Computed values

1. MgMoF5 (P21/c): r2SCAN+U Curie transition temperature 2.9 K, T_MF 8.6 K, θ_CW 8.6 K, spin-wave bandwidth 3.0 meV, spin wave stiffness D 1.5 meV Å², micromagnetic exchange stiffness 0.02 pJ/m
2. Ag2SnCl4 (I4_1/amd, no. 141): r2SCAN+rVV10 E_hull 43 meV atom⁻¹, cohesive energy (E_coh) 3.01 eV atom⁻¹, theoretical density 4.75 g/cm^3, energy of formation including the spin-orbit interaction -0.856 eV atom⁻¹
3. BAl2N3 (Cmc2_1, no. 36): DFT-LDA calculated minimum direct band gap 4.712 eV
4. Mg3Cd2HgSe6 (P3m1, no. 156): r2SCAN meta-GGA ΔE_f -1.0 eV atom⁻¹
5. Y3Pd2Cu (P21/m): r2SCAN meta-GGA elastic stiffness C11 117 GPa, elastic stiffness C12 75.7 GPa, elastic stiffness C13 62.4 GPa, elastic stiffness C22 117 GPa, elastic stiffness C23 67.6 GPa, elastic stiffness C33 102 GPa
6. NaAl(PO4)F (C2/c, no. 15), electrons: HSE06 + SOC max. power factor/τ (T = 300 K) 2.9 ×10¹⁰ W/(m K² s), max. power factor/τ (T = 600 K) 8.0 ×10¹⁰ W/(m K² s), max. power factor/τ (T = 900 K) 15 ×10¹⁰ W/(m K² s)
7. TaPd2Te3 (P2_1/m, no. 11): r2SCAN+rVV10 CIELAB lightness L* 71, redness (a*) -2, CIELAB b* -1, C* 2
8. CoMnCr2O6 (R3, no. 146): HSE06 hybrid DFT calculated minimum direct energy gap 2.64 eV
9. NH4MnBr3 (P63): HSE06 hybrid DFT calculated energy band gap 4.7 eV
10. Rb3CrH6 (Fm-3m, no. 225): r2SCAN meta-GGA E_hull 0.0 meV atom⁻¹, cohesive energy (E_coh) 2.25 eV atom⁻¹, theoretical density 3.04 g/cm^3
11. CaPdP2O7 (Imma, no. 74), electrons: r2SCAN + SOC (remark: The undoped crystal's own electrons and holes change the coefficient by 10 μV/K or more up to 10¹⁹ per cm³ at 600 K and up to 10²⁰ at 900 K, and the second set's often at heavier doping and lower temperature too. Those values, of which some even have their sign reversed, hang on the gap, and on giving electrons and holes the same relaxation time. r2SCAN usually makes a gap too narrow. HSE06 gives these bands a gap of 2.38 eV) max. power factor/τ (T = 300 K) 6.5 ×10¹⁰ W/(m K² s), max. power factor/τ (T = 600 K) 7.6 ×10¹⁰ W/(m K² s), max. power factor/τ (T = 900 K) 6.8 ×10¹⁰ W/(m K² s)
12. PuPb3 (Pm-3m): r2SCAN meta-GGA R(450 nm) 66 %, R(550 nm) 73 %, R(633 nm) 75 %, R(650 nm) 74 %
13. Ca2CrH6 (Fm-3m): r2SCAN + SOC MAE per unit volume -0.24 MJ/m³, magnetocrystalline energy -0.14 meV per magnetic atom, magnetic polarization J (spin only) 0.25 T
14. V3MoMn4 (Pmmm, no. 47): r2SCAN meta-GGA worst-axis resistivity scaling figure of merit ρ_0 × λ 12.5 ×10⁻¹⁶ Ω m², transport spin polarisation 29 %
15. RhPd3Cu2 (P4/mmm): r2SCAN meta-GGA average volume per atom 14 Å3/atom
16. Cs5GeAs3 (Pnma, no. 62): r2SCAN+rVV10 valence-band separation E_v1 − E_v2 0.00 eV
17. Cr(BF4)2 (C2/c): r2SCAN+U modulus of rigidity (G) 7.8 GPa, Young's modulus 20.8 GPa, Poisson ratio 0.33, theoretical density 2.81 g/cm^3, hydrostatic bulk modulus 15.1 GPa, universal anisotropy factor A_U 7.4
18. AuGeS (Pmn2_1, no. 31): r2SCAN meta-GGA unscreened plasma frequency 4.07 eV, rms band velocity at the Fermi level 5.95 ×10⁵ m/s, ρ_0 × λ 19.6 ×10⁻¹⁶ Ω m², lowest plasma frequency ω_p 3.43 eV, ω_p,max 4.73 eV, ρ × λ (best axis) 14.9 ×10⁻¹⁶ Ω m²
19. SrAgScF6 (P-31c, no. 163): r2SCAN meta-GGA wavenumber of the most intense infrared band 440 cm-1, intensity of the strongest infrared line 1154 km/mol, ΣI_IR 2643 km/mol, highest longitudinal-optic (LO) polar mode frequency 550 cm-1
20. Na2Mn2TiSe6 (C2/m): r2SCAN shifted to the HSE06 gap calculated excess of the optical onset over the energy gap 0.14 eV, threshold energy for direct absorption of 10 per micrometer 0.81 eV, α at 589 nm (direct transitions only) 24 per μm, ideal solar cell efficiency η (thickness L = 0.5 μm, direct absorption) 18.4 %
21. CuCd2GaSe4 (001) surface (I-42m, no. 121), outermost layer a half-occupied layer of Cd, subsurface 2 Se: r2SCAN+rVV10 Cd surface-atom displacement along the outward normal, referenced to the slab center -1.32 angstrom
22. Rb2NpIr3O12 (R-3m, no. 166): r2SCAN meta-GGA local magnetic moment on Np -1.03 μ_B
23. VSb(SeO3)4 (P2_1/c, no. 14): HSE06 hybrid DFT calculated energy band gap 2.9 eV
24. monoclinic Ba3As14(010) on a cubic GaAs(110) substrate: r2SCAN+rVV10 ideal work of separation 0.598 J m⁻², shortest interfacial contact distance 2.54 angstrom, interface dipole (ID) -0.612 eV